When intermetallic ScTaRh6 (Fm-3m) is calculated with r²SCAN, the imaginary part of the interband dielectric function at 0.5 eV is 42, the imaginary part of the interband dielectric function at 0.75 eV is 32, the imaginary part of the interband dielectric function at 1 eV is 49, the imaginary part of the interband dielectric function at 1.25 eV is 42, the imaginary part of the interband dielectric function at 1.5 eV is 51 and the imaginary part of the interband dielectric function at 2 eV is 22.